RuAl7 [Cmmm] / HSE06 / unit-cell volume (16 atoms) 240.9 Å³
CuGaSTe [P$\bar{3}$m1] / vdW-DF3-opt2 / unit-cell volume 181.8 Å³ / number of formula units Z 2
ordered Hf$_{0.5}$Zr$_{0.5}$Mo$_{2}$ [F$\bar{4}$3m] / MACE-MPA-0 (machine-learned potential) / unit-cell volume (24 atoms) 434.4 Å³ / volume per atom 18.10 Å³
N$_{2}$S$_{3}$O$_{2}$ [C2/c] / r2SCAN+rVV10 / unit-cell volume 464.2 Å³ / number of atoms in the cell 28
AuO$_{2}$ [Fm$\bar{3}$m] / r2SCAN / unit-cell volume (12 atoms) 135.6 Å³
LiAg$_{24}$Ca$_{7}$F$_{48}$ [P1] / r2SCAN / unit-cell volume (80 atoms) 1155 Å³
CrRu$_{12}$Ge$_{10}$As [P3] / r2SCANh / unit-cell volume (Z = 1) 338.9 Å³
C$_{2}$INO [P$\bar{1}$] / rev-vdW-DF2 / unit-cell volume (Z = 2) 206.0 Å³
CePrGeBr$_{2}$ [P3m1] / r2SCAN+rVV10 / unit-cell volume (Z = 1) 160.8 Å³ / volume per atom 32.15 Å³
OF$_{2}$ [I4$_{1}$/amd] / r2SCAN+D3(BJ) (remark: doubtful: two programs disagree under rVV10) / unit-cell volume (Z = 8) 395.3 Å³
KNa$_{2}$AsS$_{4}$ [I$\bar{4}$2m] / LDA / unit-cell volume 384.2 Å³ / number of formula units Z 2 / volume per atom 24.01 Å³
NaNd(CO3)2 [Pmc21] / PBE / unit-cell volume 239.0 Å³ / number of atoms in the cell 20 / volume per atom 11.95 Å³
ordered Hg$_{0.2}$Zn$_{0.8}$Se [R3m] / r2SCAN+rVV10 / unit-cell volume (hexagonal axes, 30 atoms) 708.6 Å³
PbSiC$_{2}$ [R3m] / PBEsol / unit-cell volume (hexagonal axes) 167.5 Å³ / number of formula units Z 3
Sc$_{2}$V$_{3}$Si$_{3}$ [Amm2] / PBE / unit-cell volume 489.6 Å³ / number of atoms in the cell 32 / volume per atom 15.30 Å³
Cu$_{6}$RuPdN$_{2}$ [P4/mmm] / SevenNet-l3i5 (machine-learned potential) / unit-cell volume (Z = 1) 116.0 Å³
Au2HfS3 [C2/m] / r2SCAN+rVV10 / unit-cell volume 547.9 Å³ / number of formula units Z 4
V4Ga2N [I41/amd] / r2SCAN / unit-cell volume 355.3 Å³ / number of formula units Z 4 / volume per atom 12.69 Å³
HfMoSi [Pnma] / r2SCAN+rVV10 / unit-cell volume 196.1 Å³ / number of atoms in the cell 12
TmOs2Si2 [I4/mmm] / r2SCAN / unit-cell volume (10 atoms) 163.7 Å³
Pt$_{6}$AuMn [Fm$\bar{3}$m] / PBEsol (remark: not the ground state) / unit-cell volume (32 atoms) 482.7 Å³
K2Au7As4 [C2] / r2SCAN / unit-cell volume 691.6 Å³ / number of formula units Z 2
Sc$_{2}$BaSnO$_{6}$ [R3] / LDA / unit-cell volume (hexagonal axes, 30 atoms) 389.1 Å³ / volume per atom 12.97 Å³
CaPb$_{3}$ [Pm$\bar{3}$m] / r2SCAN+rVV10 / unit-cell volume (Z = 1) 116.1 Å³
Sr$_{6}$Ti$_{9}$ReO$_{26}$ [P$\bar{3}$m1] / r2SCAN+U / unit-cell volume 490.6 Å³ / number of formula units Z 1 / volume per atom 11.68 Å³
Rb$_{2}$ZrF$_{6}$ [Immm] / r2SCAN / unit-cell volume (Z = 2) 309.1 Å³
ScCo2Ga3 [Cmcm] / SCAN+rVV10 (remark: doubtful: the cell isn't fully relaxed) / unit-cell volume 341.4 Å³ / number of formula units Z 4
ordered PbSnSe$_{1.5}$Te$_{0.5}$ [Pmmm] / r2SCAN / unit-cell volume (8 atoms) 237.2 Å³ / volume per atom 29.65 Å³
ordered K$_{0.5}$Na$_{0.5}$F [R$\bar{3}$m] / PBEsol / unit-cell volume (hexagonal axes, 12 atoms) 184.6 Å³ / volume per atom 15.39 Å³
C$_{26}$H$_{18}$N$_{6}$O$_{12}$ [P$\bar{1}$] / r2SCAN+rVV10 / unit-cell volume (62 atoms) 600.2 Å³ / volume per atom 9.680 Å³
trigonal Se / LDA / unit-cell volume 70.64 Å³ / number of atoms in the cell 3
Rh$_{2}$CdIn [P4/mmm] / HSE06 / unit-cell volume (Z = 1) 65.08 Å³ / volume per atom 16.27 Å³